Calculated properties

NaAlTi₂O₆ (R3̄) / HSE06 hybrid DFT / theoretical bandgap energy: 4.9 eV
Sr₄N₂ICl (R3̄m) / r2SCAN+rVV10 / net spin moment: 0.0 Bohr magnetons per atom
MnFeAs (F4̄3m) / DFT (PBE) / net spin moment: 0.7 Bohr magnetons per atom
zinc-blende GaSb (F-43m) / PET-MAD-S 1.6 (machine-learned potential) / V/N: 29 Å3/atom
Cd3S2Se (I-4m2) / DFT (PBEsol) / theoretical direct gap Eg,dir: 0.771 eV
sulvanite-type Cu₃VSe₄, temperature: 300 / self-consistent phonons (a learned potential corrected by r2SCAN, on DFT's structure as the potential relaxed it when warm) / static frequency of the softest supercell mode at 300 K from SCPH with an r2SCAN-corrected MLIP: 40 cm-1 / lowest cell-doubling ω_static (SCPH, 300 K, r2SCAN-corrected MLP): 40 cm-1 / static SCPH frequency of the lowest zone-center optical mode at 300 K using an r2SCAN-corrected MLIP: 73 cm-1 / anharmonicity measure σ at 300 K from SCPH with an r2SCAN-corrected potential: 0.23 / mean atomic volume at 300 K by SCPH with an r²SCAN-corrected machine-learned force field: 22.01 Å3/atom / SCPH phonon free energy at 300 K using a machine-learned potential corrected to r2SCAN: -22.4 meV per atom
NaP5 (P21/m) / r2SCAN+rVV10 / mass per unit volume: 2.29 g/cm³ / energy above the lowest-energy combination of other phases: 44 meV per atom / cohesive energy: 3.34 eV atom⁻¹
rock-salt YS (Fm3̄m) / r2SCAN meta-GGA (remark: without LO-TO splitting) / highest phonon wavenumber at q = 0 (without LO–TO splitting): 292 cm-1
Al2BAs3 (I-4m2) / PBEsol+D3(BJ) / theoretical direct gap Eg,dir: 0.976 eV
KTaSiO₅ (Pba2) / HSE06 hybrid DFT / theoretical direct band gap: 4.92 eV / theoretical Eg (with SOC): 4.86 eV
InAl2PAs2 (P3m1) / PET-OMat-S (machine-learned potential) / formation energy from the elements: -0.4 eV atom⁻¹
hexagonal close-packed Ca, initial structure: hcp / DFT (PBEsol) / ab-plane ρ × λ: 26.85 10⁻¹⁶ Ω m² / (ρλ)_c: 15.82 10⁻¹⁶ Ω m² / energy relative to the face-centred cubic (fcc) structure: 1.93 meV per atom
YIn2 (Imma) / r2SCAN meta-GGA / net spin moment: 0.0 Bohr magnetons per atom
c-BN / a fit to the RPA's screening (on r2SCAN's bands) / inverse screening length: 1.65 Å⁻¹
hcp Cd (P63/mmc), +1.6% uniaxial strain along [0001], other dimensions held / DFT (PBEsol) / ab-plane ρ × λ: 12.18 10⁻¹⁶ Ω m² / (ρλ)_c: 11.93 10⁻¹⁶ Ω m²
Cu₂Al₂Si₃P₇ (C2) / r2SCAN meta-GGA / V/N: 19 Å3/atom
RuP2O7 (P21) / r2SCAN+rVV10 / mass per unit volume: 3.65 g/cm³ / cohesive energy: 5.32 eV atom⁻¹
ordered Ta₀.₅Nb₀.₅N (Cmc2₁), (110) face, 12.3 Å slab / vdW-DF-cx / work function Φ: 3.2 eV
CrOCl (Pmmn), two-dimensional (2D) nanosheet, 2-layer / r2SCAN+rVV10 / cleavage energy Ecl: 0.2 J m⁻²
MgMnV4O6 (P3m1) / r2SCAN+U / V/N: 10 Å3/atom
Ca₃Zn₄Ga₇ (Immm) / a learned potential, quasi-harmonic to first order, on a structure that the potential relaxed and DFT didn't / mean linear thermal expansivity at 300 K calculated with a machine-learned force field (MLFF): 22.8 10⁻⁶/K / mean Grüneisen constant at 300 K using a machine-learned force field: 1.79 / thermal pressure coefficient at 300 K from a machine-learning potential: 3.71 MPa/K / linear thermal expansion coefficient along the a axis at 300 K from a machine-learning potential: 21.5 10⁻⁶/K / linear thermal expansivity parallel to b at T = 300 K (machine-learned force field): 22.1 10⁻⁶/K / coefficient of linear thermal expansion parallel to c at 300 K (machine learning force field): 24.8 10⁻⁶/K
ZrNbTlC (P6̄m2) / DFT (PBEsol) / phonon-limited resistivity along the most conductive direction at 300 K: 30.67 micro-ohm cm / resistivity anisotropy ρ_max/ρ_min: 1.74 / ρph(77 K) from Ziman's resistivity formula: 5.15 micro-ohm cm / relative temperature coefficient of the electron-phonon resistivity, d(ln ρ)/dT, at 300 K: 0.38 % per K / Drude transport lifetime τtr at T = 300 K: 18.6 fs / PBEsol plasma energy: 2.71 eV
ordered Sb₂S₁.₅Se₁.₅, two-dimensional (2D) nanosheet, strained +2% along both in-plane axes / r2SCAN meta-GGA (remark: doubtful) / EA: 4.7 eV
graphite (C) (P63/mmc), sheet, 2 layers / rev-vdW-DF2 / cleavage energy Ecl: 0.4 J m⁻²
PtAl5 (P4/mmm), on the lattice of NiAl5 / vdW-DF-C09 / theoretical bandgap energy: 0.0 eV
Tm₅NiAl₂ (I4/mcm) / r2SCAN meta-GGA (remark: 4f moments left out; the magnetic order is undecided) / net spin moment: 0.1 Bohr magnetons per atom
NiGa₂Se₄ (I4/m) / DD-r2SCANH with spin-orbit coupling / Eg^dir − Eg (DD-r2SCANH): 0.22 eV
cubic Pt₃Al / CHGNet 0.3.0 (machine-learned potential) / lowest zone-center optical phonon frequency (negative if imaginary): 41.80 cm-1
LiCuZr2S4 (P2/m) / DFT (PBEsol) / mass per unit volume: 4.83 g/cm³ / electronic DOS g(EF): 0.32 per eV per atom
TaNbS4 (Pm) / optB86b-vdW / mass per unit volume: 5.75 g/cm³ / energy above the lowest-energy combination of other phases: 2 meV per atom / electronic DOS g(EF): 0.73 per eV per atom
Li2MgMnO4 (C2/m) / r2SCAN+U / V/N: 9 Å3/atom
chalcopyrite CuInTe₂ / DFT (PBE) / mass per unit volume: 5.75 g/cm³ / energy above the lowest-energy combination of other phases: -40 meV per atom / cohesive energy: 2.94 eV atom⁻¹ / electronic DOS g(EF): 0.00 per eV per atom; vs experimental value: density 6.1 g/cm³ (chalcopyrite), cohesive energy 2.78 eV per atom (heat of atomization)